Calculated properties

| Formula | Space group | Case | Functional | Result |
|---|---|---|---|---|
| hexagonal YCo3Sn2 | No. 191 | - | DFT (r2SCAN) | energy above hull 280 meV/atom; cohesive energy 4.18 eV/atom; states at Fermi level 0.58 per eV per atom; unenhanced Sommerfeld coefficient 8.22 mJ/(mol K²); density 7.94 g/cm³; formation energy with spin-orbit coupling -0.040 eV/atom |
| monoclinic GaSnS3 | No. 4 | - | r²SCAN+rVV10 | energy above hull 95 meV/atom; cohesive energy 3.73 eV/atom; states at Fermi level 0.20 per eV per atom; unenhanced Sommerfeld coefficient 2.30 mJ/(mol K²); density 4.12 g/cm³; formation energy with spin-orbit coupling -0.578 eV/atom |
| LiAg2F4 | Fddd | - | DFT (r2SCAN) | energy above hull 42 meV/atom; cohesive energy 3.32 eV/atom; states at Fermi level 0.25 per eV per atom; unenhanced Sommerfeld coefficient 4.06 mJ/(mol K²); density 5.31 g/cm³ |
| rhombohedral Y3BiRu4O14 | No. 166 | - | DFT (r2SCAN) | isochoric heat capacity (50 K) 62 J/(mol K); isochoric heat capacity (100 K) 172 J/(mol K); isochoric heat capacity (200 K) 341 J/(mol K); isochoric heat capacity (298 K) 429 J/(mol K); isochoric heat capacity (600 K) 513 J/(mol K); isochoric heat capacity (1000 K) 535 J/(mol K) |
| YRuB2 | Pnma | - | DFT (r2SCAN) | energy above hull 2 meV/atom; cohesive energy 6.35 eV/atom; states at Fermi level 0.63 per eV per atom; unenhanced Sommerfeld coefficient 5.96 mJ/(mol K²); density 7.06 g/cm³ |
| orthorhombic InSiP3 | No. 62 | - | DFT (r2SCAN) | isochoric heat capacity (50 K) 23.5 J/(mol K); isochoric heat capacity (100 K) 53.0 J/(mol K); isochoric heat capacity (200 K) 90.5 J/(mol K); isochoric heat capacity (298 K) 106.0 J/(mol K); isochoric heat capacity (600 K) 119.5 J/(mol K); isochoric heat capacity (1000 K) 123.0 J/(mol K) |
| orthorhombic BaSn2Bi3 | No. 59 | - | r²SCAN+rVV10 | energy above hull 116 meV/atom; cohesive energy 3.09 eV/atom; states at Fermi level 0.34 per eV per atom; unenhanced Sommerfeld coefficient 4.80 mJ/(mol K²); density 8.04 g/cm³; formation energy with spin-orbit coupling -0.293 eV/atom |
| tetragonal Cs3SiF7 | No. 127 | - | DFT (r2SCAN) | isochoric heat capacity (50 K) 97 J/(mol K); isochoric heat capacity (100 K) 145 J/(mol K); isochoric heat capacity (200 K) 199 J/(mol K); isochoric heat capacity (298 K) 229 J/(mol K); isochoric heat capacity (600 K) 260 J/(mol K); isochoric heat capacity (1000 K) 268 J/(mol K) |
| Mg4Rh3Zn | I4/mmm | - | DFT (r2SCAN) | energy above hull 15 meV/atom; cohesive energy 3.53 eV/atom; states at Fermi level 0.26 per eV per atom; unenhanced Sommerfeld coefficient 4.88 mJ/(mol K²); density 6.48 g/cm³ |
| tetragonal TaNb2Ge2 | No. 127 | (100) surface, 3.4 Å thin film | PBEsol+DMFT | electronic heat capacity coefficient γ 12.530 mJ/(mol K²) |
| Ca3AgO4 | Pm-3m | - | DFT (r2SCAN) | energy above hull 8 meV/atom; cohesive energy 5.03 eV/atom; states at Fermi level 0.16 per eV per atom; unenhanced Sommerfeld coefficient 3.12 mJ/(mol K²); density 4.54 g/cm³ |
| monoclinic Na2PaHfTe4 | No. 10 | - | r²SCAN+rVV10 | energy above hull 62 meV/atom; cohesive energy 4.24 eV/atom; states at Fermi level 0.43 per eV per atom; unenhanced Sommerfeld coefficient 8.08 mJ/(mol K²); density 6.87 g/cm³; formation energy with spin-orbit coupling -1.006 eV/atom |
| GdScS3 | Pnma | - | harmonic phonons (r²SCAN, with PBEsol's Born charges) | ratio of the lowest phonon gap's upper edge to its lower (1 if there is no gap) by r2SCAN 1; zero-point energy by r2SCAN 37.5 meV per atom; vibrational entropy at 298 K by r2SCAN 151.0 J/(mol K); harmonic heat capacity at 298 K by r2SCAN 114.0 J/(mol K) |
| NiRh2Cu | Pmm2 | - | DFT (r2SCAN) | energy above hull 69 meV/atom; cohesive energy 4.79 eV/atom; states at Fermi level 1.16 per eV per atom; unenhanced Sommerfeld coefficient 10.92 mJ/(mol K²); density 10.8 g/cm³ |
| monoclinic ordered Ga0.4Al0.6Sb | No. 5 | - | DFT-PBEsol | lowest optical phonon at the zone centre (negative if imaginary) 67.56 cm⁻¹; mean linear thermal expansion coefficient at 300 K 4.625 10⁻⁶/K; mean Grüneisen parameter at 300 K 0.557; heat capacity at constant pressure at 300 K 46.46 J/(mol K); entropy at 298.15 K 70.88 J/(mol K) |
| rhombohedral BSeF | No. 160 | - | r²SCAN+rVV10 | vibrational entropy (50 K) 7.5 J/(mol K); vibrational entropy (100 K) 21.3 J/(mol K); vibrational entropy (200 K) 46.8 J/(mol K); vibrational entropy (298 K) 66.9 J/(mol K); vibrational entropy (600 K) 110.4 J/(mol K); vibrational entropy (1000 K) 146.1 J/(mol K) |